DFT results

According to r2SCAN+rVV10 and r2SCAN, KZnAs in P-6m2, no. 187 has an elastic constant (C11) of 115 GPa, an elastic constant (C12) of 34.2 GPa, an elastic constant (C13) of 7.8 GPa, an elastic constant (C33) of 50.0 GPa and an elastic constant (C44) of 15.1 GPa.
According to r2SCAN+rVV10, C8H10BaN2O7 in C2/c, no. 15 has an elastic constant (C11) of 48.6 GPa, an elastic constant (C12) of 23.9 GPa, an elastic constant (C13) of 30.0 GPa, an elastic constant (C22) of 39.6 GPa, an elastic constant (C23) of 26.4 GPa and an elastic constant (C33) of 52.7 GPa.
At the r2SCAN meta-GGA level, TcP3 in Pnma, no. 62 shows an elastic constant (C44) of 159 GPa, an elastic constant (C55) of 156 GPa and an elastic constant (C66) of 94.4 GPa.
According to r2SCAN meta-GGA, Ti2MnNiPd2Al2 in P-4m2, no. 115 has an elastic constant (C11) of 297 GPa, an elastic constant (C12) of 97.9 GPa, an elastic constant (C13) of 148 GPa, an elastic constant (C33) of 247 GPa, an elastic constant (C44) of 102 GPa and an elastic constant (C66) of 60.0 GPa.
At the r2SCAN meta-GGA level, V6Fe5Co in Immm, no. 71 shows an elastic constant (C44) of 103 GPa, an elastic constant (C55) of 68.3 GPa and an elastic constant (C66) of 103 GPa.
According to r2SCAN+U, Cr2VMoO6 in R3, no. 146 has an elastic constant (C11) of 334 GPa, an elastic constant (C12) of 158 GPa, an elastic constant (C13) of 173 GPa, an elastic constant (C33) of 313 GPa, an elastic constant (C44) of 104 GPa and an elastic constant (C14) of -13.2 GPa.
At the r2SCAN meta-GGA level, BaPt4In6 in I-42m, no. 121 shows an elastic constant (C11) of 172 GPa, an elastic constant (C12) of 49.8 GPa, an elastic constant (C13) of 64.3 GPa, an elastic constant (C33) of 182 GPa, an elastic constant (C44) of 51.2 GPa and an elastic constant (C66) of 37.0 GPa.
At the r2SCAN meta-GGA level, W2NiIr9 in P4/mmm, no. 123 shows an elastic constant (C11) of 572 GPa, an elastic constant (C12) of 237 GPa, an elastic constant (C13) of 239 GPa, an elastic constant (C33) of 558 GPa, an elastic constant (C44) of 237 GPa and an elastic constant (C66) of 272 GPa.